DFT-PBE predicts that Al<sub>4</sub>RhNi<sub>2</sub>Co (Fmm2) (remark: another spin order may be lower) has a magnetic moment of 0.61 μB/formula unit.
DFT-HSE06 predicts that ZnTiLaGe<sub>2</sub> (I-4m2) (remark: another spin order may be lower) has a net magnetic moment of 0.88 μB/formula unit.
DFT-r2SCAN predicts that HfMnN<sub>2</sub> (P2/c) has a magnetic moment of 0.00 μB per formula unit.
DFT-r2SCAN predicts that Hf3Nb2Ga3Si (P63/mcm) has a magnetic moment per formula unit of 0.00 μB.
OFR2 predicts that B2 CuPd (Pm-3m) has a net magnetic moment of 0.00 μB/formula unit.
TM predicts that LaMnPb (P4/nmm) (remark: not the ground state) has a magnetic moment of 3.87 μB/formula unit.
MGGAC predicts that PtFe<sub>2</sub> (C2/m) has a net magnetic moment of 6.24 μB per formula unit.
vdW-DF3-opt2 gives FeOCl-type zirconium nitride iodide a net magnetic moment of 0.00 μB/formula unit.
DFT (LDA) predicts that TiCl<sub>2</sub> (titanium(II) chloride) (P-3m1) (remark: doubtful) has a net magnetic moment of 0.00 μB/formula unit.
DFT-r2SCAN gives BiCu<sub>5</sub>Y<sub>12</sub> (Immm) a magnetic moment per formula unit of 0.92 μB.
DFT-HSE06 gives FeKCsGeTe<sub>4</sub> (I222) (remark: another spin order may be lower) a magnetic moment of 4.0 μB per formula unit.
DFT-HSE06 gives HfCuNaSe<sub>3</sub> (Cmcm) a magnetic moment per formula unit of 0.00 μB.
DFT-r2SCAN gives Y2NiRhAs2 (Pmc21) a net moment per formula unit of 0.00 μB.
DFT-HSE06 predicts that Sc2TeO6 (P312) has a magnetic moment of 0.00 μB/formula unit.
r2SCAN+rVV10 gives HgLu<sub>2</sub>Te<sub>4</sub> (Fd-3m) a total spin moment of 0.00 μB/formula unit.
DFT-PBE gives CrCl<sub>2</sub> (chromous chloride) (Pnnm) a net moment per formula unit of 0.00 μB.